Simulation summary

We ran r²SCAN + spin-orbit coupling on CrCo2Pd9 in P4/mmm and found that its μ_orb of Co (spins ∥ c) is 0.088 μB.
We ran r²SCAN + spin-orbit coupling on Nb2CrFe in Fm-3m and found that its μ_orb of Cr (spins ∥ c) is -0.004 μB and its orbital moment per Cr atom (M ∥ a) is -0.006 μB.
We ran r²SCAN + spin-orbit coupling on Fe1 Ni2 Se4 in C2/m and found that its μ_orb of Ni (spins ∥ b) is 0.048 μB.
We ran r²SCAN + spin-orbit coupling on Ni1 S6 Ti3 in P-31c and found that its μ_orb of Ni (spins ∥ c) is 0.062 μB and its Ni orbital magnetic moment (spin quantization axis along [1 −1 0]) is 0.057 μB.
We ran r²SCAN + spin-orbit coupling on Cd1 Ni4 Y1 in F-43m and found that its orbital moment per Ni atom (M ∥ a) is 0.015 μB.
We ran r²SCAN + spin-orbit coupling on Mn1 Si2 Ti1 Y1 in I-4m2 and found that its μ_orb of Y (spins ∥ c) is 0.000 μB.
We ran r²SCAN + spin-orbit coupling on Fe1 Ni1 in P-6m2 and found that its μ_orb of Ni (spins ∥ c) is 0.046 μB and its orbital moment per Ni atom (M ∥ a) is 0.048 μB.
When Ga3 Ni12 Pt1 in P4/mmm is calculated with r²SCAN + spin-orbit coupling, the orbital moment per Pt atom (M ∥ a) is 0.141 μB.
When CoNiP in F-43m is calculated with r²SCAN + spin-orbit coupling, the μ_orb of Ni (spins ∥ c) is 0.005 μB and the orbital moment per Ni atom (M ∥ a) is 0.000 μB.
We ran r²SCAN + spin-orbit coupling on Mn1 Nb2 V3 in P63/mmc and found that its μ_orb of V (spins ∥ c) is -0.005 μB and its orbital moment per V atom (M ∥ a) is -0.009 μB.
When Eu1 Rb1 Sb1 in P4/nmm is calculated with r²SCAN + spin-orbit coupling, the μ_orb of Eu (spins ∥ c) is -0.077 μB.
We ran r²SCAN + spin-orbit coupling on Co1 Mo3 Zr2 in P63/mmc and found that its orbital moment per Zr atom (M ∥ a) is 0.000 μB, its orbital moment per Co atom (M ∥ a) is 0.088 μB, its μ_orb of Zr (spins ∥ c) is -0.002 μB and its μ_orb of Co (spins ∥ c) is 0.077 μB.
We ran r²SCAN + spin-orbit coupling on Co1 Mn2 S4 in Fd-3m and found that its orbital moment per Co atom (M ∥ a) is 0.087 μB.
When As1 Mn1 O8 Y2 in I-4m2 is calculated with r²SCAN + spin-orbit coupling, the μ_orb of Mn (spins ∥ b) is -0.021 μB.
We ran r²SCAN + spin-orbit coupling on ScFeRh2 in Fm-3m and found that its orbital moment per Fe atom (M ∥ a) is 0.063 μB and its orbital moment per Rh atom (M ∥ a) is 0.039 μB.
When O9 Sr3 Ta2 V1 in P-3m1 is calculated with r²SCAN + spin-orbit coupling, the orbital moment per Ta atom (M ∥ a) is -0.003 μB and the orbital moment per V atom (M ∥ a) is -0.033 μB.
When Co2 Mo1 Zn2 in Cmmm is calculated with r²SCAN + spin-orbit coupling, the Co orbital magnetic moment (spin quantization axis along [1 −4 0]) is 0.067 μB and the local orbital moment on Co with [1 0.01 0] as the spin quantisation axis is 0.067 μB.
We ran r²SCAN + spin-orbit coupling on Fe4 Hf1 Pd1 in F-43m and found that its orbital moment per Hf atom (M ∥ a) is -0.038 μB, its orbital moment per Fe atom (M ∥ a) is 0.043 μB and its orbital moment per Pd atom (M ∥ a) is 0.045 μB.
We ran r²SCAN + spin-orbit coupling on Co1 Mn2 Ru1 in Imm2 and found that its orbital moment per Co atom (M ∥ a) is 0.053 μB, its orbital moment per Ru atom (M ∥ a) is 0.038 μB and its μ_orb of Co (spins ∥ b) is 0.055 μB.
We ran r²SCAN + spin-orbit coupling on Co1 Cu2 Pd3 in P4/mmm and found that its μ_orb of Co (spins ∥ c) is 0.111 μB and its orbital moment per Co atom (M ∥ a) is 0.089 μB.
We ran r²SCAN + spin-orbit coupling on Fe1 Ir1 Ni1 Ti1 in Pmmm and found that its orbital moment per Fe atom (M ∥ a) is 0.071 μB and its μ_orb of Fe (spins ∥ b) is 0.075 μB.
We ran r²SCAN + spin-orbit coupling on Mn6 Pt1 Rh1 in P4/mmm and found that its orbital moment per Rh atom (M ∥ a) is 0.016 μB, its orbital moment per Pt atom (M ∥ a) is 0.027 μB and its μ_orb of Pt (spins ∥ c) is 0.019 μB.
We ran r²SCAN + spin-orbit coupling on Cl8 Cr1 Rb3 Tl3 in C2/m and found that its Cr orbital magnetic moment (spin quantization axis along [101]) is -0.035 μB.
We ran r²SCAN + spin-orbit coupling on Co1 Cu2 Sc2 in I4/mmm and found that its μ_orb of Co (spins ∥ c) is 0.040 μB, its orbital moment per Sc atom (M ∥ a) is -0.003 μB and its orbital moment per Co atom (M ∥ a) is 0.041 μB.
When I2 Se2 Ti1 V1 in Imm2 is calculated with r²SCAN + spin-orbit coupling, the μ_orb of Ti (spins ∥ b) is -0.011 μB, the μ_orb of V (spins ∥ b) is 0.004 μB and the orbital moment per Ti atom (M ∥ a) is -0.002 μB.
When Au1 Cr2 Pt9 in P4/mmm is calculated with r²SCAN + spin-orbit coupling, the μ_orb of Cr (spins ∥ c) is 0.096 μB and the Cr orbital magnetic moment (spin quantization axis along [110]) is 0.107 μB.
We ran r²SCAN + spin-orbit coupling on Mn1 Ni4 Ta1 in F-43m and found that its orbital moment per Ta atom (M ∥ a) is -0.023 μB, its orbital moment per Mn atom (M ∥ a) is 0.005 μB and its orbital moment per Ni atom (M ∥ a) is 0.020 μB.
When Te2 V1 in R3m is calculated with r²SCAN + spin-orbit coupling, the μ_orb of V (spins ∥ c) is -0.012 μB.
We ran r²SCAN + spin-orbit coupling on Co4 Pd1 Ta1 in F-43m and found that its orbital moment per Ta atom (M ∥ a) is -0.024 μB, its orbital moment per Co atom (M ∥ a) is 0.088 μB and its orbital moment per Pd atom (M ∥ a) is -0.005 μB.
When C28H22CuF12N8OP2 in C2 is calculated with r²SCAN + spin-orbit coupling, the local orbital moment on Cu with [−0.79 0 1] as the spin quantisation axis is 0.010 μB and the local orbital moment on Cu with [0.23 0 1] as the spin quantisation axis is 0.035 μB.
When Co1 Ni1 Rh2 in I-4m2 is calculated with r²SCAN + spin-orbit coupling, the μ_orb of Co (spins ∥ c) is 0.082 μB, the μ_orb of Ni (spins ∥ c) is 0.048 μB, the orbital moment per Co atom (M ∥ a) is 0.088 μB and the orbital moment per Ni atom (M ∥ a) is 0.056 μB.
When Co4Ni3 in P63/m is calculated with r²SCAN + spin-orbit coupling, the μ_orb of Ni (spins ∥ c) is 0.042 μB and the orbital moment per Ni atom (M ∥ a) is 0.042 μB.